Calculated properties

We ran DFT-r2SCAN on the monoclinic ordered CuGaTe<sub>1.5</sub>Se<sub>0.5</sub>(101) surface (C2, No. 5) and found that its surface energy γ is 0.4 J m⁻².
We ran DFT-r2SCAN on the hexagonal Al<sub>3</sub>Ba<sub>4</sub>Ge<sub>5</sub>(10-10) surface (P-6m2, No. 187) (half a layer of Ba termination above Al<sub>2</sub>Ge<sub>2</sub>) and found that its workfunction is 2.4 eV.
We ran DFT-r2SCAN on Sr2AuZn4Al3 (P-4m2) and found that its mean atoms-in-molecules (AIM) charge on Sr is 1.37 e, its mean atoms-in-molecules (AIM) charge on Au is -1.09 e, its mean atoms-in-molecules (AIM) charge on Zn is -0.80 e and its mean atoms-in-molecules (AIM) charge on Al is 0.52 e.
When a S<sub>Tl</sub> center in monoclinic Tl<sub>3</sub>BS<sub>3</sub> (P2<sub>1</sub>/m, No. 11) (4f (0.28, 0.55, 0.67), growth limit minimizing the defect's ΔH<sub>f</sub>) is calculated with r²SCAN with HSE06 band edges (remark: further charges may be stable), the ΔH<sub>f</sub> (E<sub>F</sub> = E<sub>VBM</sub> + E<sub>g</sub>/2) is 1.09 eV.
We ran HSE06+SOC on electrons in the conduction band of tetragonal ZnPd<sub>5</sub>Se (P4/mmm, No. 123) and found that its S (300 K, doping 1e+18 cm⁻³) is 12 uV/K, its S (300 K, doping 1e+19 cm⁻³) is 12 uV/K, its S (300 K, doping 1e+20 cm⁻³) is 12 uV/K and its S (300 K, doping 1e+21 cm⁻³) is 12 uV/K.
We ran r²SCAN+U on tetragonal Mn<sub>4</sub>Nd<sub>8</sub>Ba<sub>5</sub>O<sub>21</sub> (I4/m, No. 87) and found that its EFG V<sub>zz</sub> (Mn) is 3.69 ×10²¹ V/m², its (V<sub>xx</sub> − V<sub>yy</sub>)/V<sub>zz</sub> at the Mn site is 0.11, its magnitude of e²qQ/h at the Mn site is 29.4 MHz and its Mn NQR frequency ν<sub>NQR</sub> (highest line) is 8.81 MHz.
When monoclinic IrNiSr<sub>2</sub>O<sub>6</sub> (P2<sub>1</sub>/c, No. 14) is calculated with r²SCAN+U, the second-order elastic constant C<sub>44</sub> is 68.4 GPa, the second-order elastic constant C<sub>55</sub> is 73.8 GPa, the second-order elastic constant C<sub>66</sub> is 50.9 GPa, the second-order elastic constant C<sub>15</sub> is -4.3 GPa, the second-order elastic constant C<sub>25</sub> is -1.1 GPa and the second-order elastic constant C<sub>35</sub> is 3.1 GPa.
When orthorhombic CaMg<sub>3</sub>O<sub>4</sub> (Pmmm, No. 47) is calculated with DFT-HSE06, the calculated smallest valence-to-conduction band gap at the same k-point is 5.712 eV.
When tetragonal Pd<sub>15</sub>Mg<sub>4</sub>Sc (P4/mmm, No. 123) is calculated with DFT-r2SCAN, the real part of the dielectric function at 633 nm is -0.69 and the Im(ε) at 633 nm is 18.
We ran r²SCAN+rVV10 on monoclinic C<sub>4</sub>H<sub>4</sub>BrN<sub>2</sub>NaO<sub>3</sub> (C2/c, No. 15) and found that its root-mean-square displacement of Na along one axis at 298 K is 0.141 angstrom, its root-mean-square displacement of C along one axis at 298 K is 0.135 angstrom, its root-mean-square displacement of O along one axis at 298 K is 0.162 angstrom, its root-mean-square displacement of N along one axis at 298 K is 0.144 angstrom, its root-mean-square displacement of H along one axis at 298 K is 0.203 angstrom and its root-mean-square displacement of Br along one axis at 298 K is 0.145 angstrom.
We ran DFT-r2SCAN on MgHgS2 (P3m1) and found that its shear modulus G is 17.1 GPa, its Young's modulus (Y) is 46.9 GPa, its Poisson coefficient is 0.37, its ρ<sub>calc</sub> is 4.93 g/cc, its bulk modulus −V(∂P/∂V) is 58.6 GPa and its A<sub>U</sub> is 0.21.
When monoclinic UBa<sub>2</sub>K<sub>3</sub>S<sub>6</sub> (C2/m, No. 12) is calculated with r²SCAN+rVV10, the r.m.s. amplitude of vibration of uranium parallel to the a axis at 298 K is 0.083 angstrom, the u<sub>rms</sub>(U) along b at 298 K is 0.082 angstrom, the r.m.s. amplitude of thermal vibration of U along the c-axis at T = 298 K is 0.094 angstrom, the r.m.s. amplitude of vibration of sulfur parallel to the a axis at 298 K is 0.108 angstrom, the u<sub>rms</sub>(S) along b at 298 K is 0.108 angstrom and the r.m.s. amplitude of thermal vibration of S along the c-axis at T = 298 K is 0.112 angstrom.
We ran r²SCAN+rVV10 on MgCdSe2 (Pmc21) and found that its r.m.s. amplitude of vibration of magnesium parallel to the a axis at 298 K is 0.136 angstrom, its u<sub>rms</sub>(Mg) along b at 298 K is 0.138 angstrom, its r.m.s. amplitude of thermal vibration of Mg along the c-axis at T = 298 K is 0.140 angstrom, its r.m.s. amplitude of vibration of cadmium parallel to the a axis at 298 K is 0.144 angstrom, its u<sub>rms</sub>(Cd) along b at 298 K is 0.149 angstrom and its r.m.s. amplitude of thermal vibration of Cd along the c-axis at T = 298 K is 0.150 angstrom.
When a Li<sub>Sr</sub> center in tetragonal BiCa<sub>2</sub>SrN (P4/mmm, No. 123) (optimal growth conditions for forming the defect) is calculated with r²SCAN+rVV10 with HSE06 band edges, the charge-state 0 formation energy (E<sub>F</sub> at the VB maximum) is 1.22 eV and the charge-state -1 formation energy (E<sub>F</sub> at the VB maximum) is 1.22 eV.
When tetragonal Ga<sub>7</sub>FeMn<sub>2</sub>N<sub>10</sub> (P-4m2, No. 115) is calculated with DFT-r2SCAN, the formation energy is -0.5 eV per atom.
When triclinic Pb<sub>3</sub>AlF<sub>9</sub>·H<sub>2</sub>O (P-1, No. 2) is calculated with DFT-r2SCAN, the conduction-band density-of-states effective mass is 1.7 mₑ, the effective DOS N<sub>c</sub> (T = 300 K) is 5.4e+19 cm^-3, the energy difference between the first and second conduction bands is 0.05 eV, the hole effective mass m<sub>p</sub>* is 24 mₑ, the density of states effective mass of holes is 13 mₑ and the N<sub>V</sub> (300 K) is 1.1e+21 cm^-3.